{"compound": "Zr₂Pd₃Zn₂ intermetallic", "space_group": "C2/m", "method": "r2SCAN", "energy of formation [eV/atom]": -0.58}
{"compound": "MgFe₃B₄ (magnesium iron boride)", "space_group": "Cmcm", "method": "r2SCAN", "net moment [μB/atom]": 0.16}
{"compound": "Li₂Tl₃NpS₆ (lithium thallium neptunium sulfide)", "space_group": "C2/m", "method": "r²SCAN shifted to the HSE06 gap", "refractive index at long wavelengths": 2.97, "electronic permittivity": 8.83, "refractive index at 589 nm": 3.69, "birefringence at long wavelengths": 0.388, "birefringence at 589 nm": 0.683, "onset of direct absorption at 1 per μm [eV]": 1.82}
{"compound": "CrO₈P₂Sn", "space_group": "P2₁/m", "method": "r²SCAN+U", "largest spin moment within a sphere [μB]": 3.09}
{"compound": "CsP2IO8", "space_group": "C2/m", "method": "r2SCAN", "field gradient Vzz (I) [×10²¹ V/m²]": -14.2, "field gradient's asymmetry (I)": 0.13, "quadrupole coupling size (I) [MHz]": 236, "highest NQR line (I) [MHz]": 70.6}
{"compound": "Ti3MoB4", "space_group": "Amm2", "method": "r2SCAN", "shear modulus [GPa]": 205, "Young's modulus [GPa]": 480}
{"compound": "NbNiCuIn intermetallic", "space_group": "F4̄3m", "method": "rSCAN", "density of states within about 0.2 eV of the Fermi level [states/eV per atom]": 0.527, "mean Fermi velocity [10⁵ m/s]": 3.856}
{"compound": "Li₂CaPuCl₈ (lithium calcium plutonium chloride)", "space_group": "P1̄", "method": "r²SCAN+rVV10", "magnetisation [T]": 0.15}
{"compound": "PbCd₂Br₆ (lead cadmium bromide)", "space_group": "C2/m", "method": "r²SCAN shifted to the HSE06 gap+SOC", "refractive index at 589 nm (at 32° from a)": 2.13, "refractive index at 589 nm (along b)": 2.18, "refractive index at 589 nm (at 42° from c)": 2.23}
{"compound": "BaCaSn intermetallic", "space_group": "Pnma", "method": "HSE06+SOC", "undoped conductivity over relaxation time (a, 300 K) [×10¹⁸ per Ω m s]": 2.7e-05, "undoped conductivity over relaxation time (a, 600 K) [×10¹⁸ per Ω m s]": 0.016, "undoped conductivity over relaxation time (a, 900 K) [×10¹⁸ per Ω m s]": 0.17, "undoped conductivity over relaxation time (b, 300 K) [×10¹⁸ per Ω m s]": 7e-05, "undoped conductivity over relaxation time (b, 600 K) [×10¹⁸ per Ω m s]": 0.048, "undoped conductivity over relaxation time (b, 900 K) [×10¹⁸ per Ω m s]": 0.51}
{"compound": "anti-Ruddlesden–Popper As₂Ba₄O", "system": "hole transport", "method": "r²SCAN+SOC", "remark": "The undoped crystal's own electrons and holes change the coefficient by 10 μV/K or more up to 10¹⁸ per cm³ at 900 K, and the second set's often at heavier doping and lower temperature too. Those values hang on the gap, and on giving electrons and holes the same relaxation time. r2SCAN usually makes a gap too narrow. HSE06 gives these bands a gap of 1.13 eV", "highest power factor over relaxation time (with a coefficient of at least 100 microvolt per K, 300 K) [×10¹⁰ W/(m K² s)]": 3.6}
{"compound": "Ca₂CeWO₆ (calcium cerium tungsten oxide)", "space_group": "R3̄", "method": "HSE06", "sizes of the largest moments within atomic spheres (Ce) [μB]": 0.95, "sizes of the largest moments within atomic spheres (W) [μB]": 0.42}
{"compound": "MgTe", "space_group": "F-43m", "system": "+2.25% shear strain between [001] and [110]", "method": "r2SCAN", "lowest optical phonon at the zone centre (negative if imaginary) [cm⁻¹]": 237.4, "mean electronic relative permittivity": 4.960, "long-wavelength refractive index (mean over directions)": 2.227}
{"compound": "glaserite-type K₃O₈ScV₂", "system": "free carriers (electrons)", "method": "HSE06+SOC", "Seebeck coefficient at 900 K (doping 1e+18 per cm³) [μV/K]": -754, "Seebeck coefficient at 900 K (doping 1e+19 per cm³) [μV/K]": -555, "Seebeck coefficient at 900 K (doping 1e+20 per cm³) [μV/K]": -358, "Seebeck coefficient at 900 K (doping 1e+21 per cm³) [μV/K]": -170}
{"compound": "BCl₅GeH₃NSi", "space_group": "P2₁/m", "method": "rVV10", "mean electron mass [m_e]": 2.30}
{"compound": "Li₂PbF₆ (lithium lead fluoride)", "space_group": "P3̄1m", "method": "BLYP", "calculated smallest direct gap [eV]": 2.173}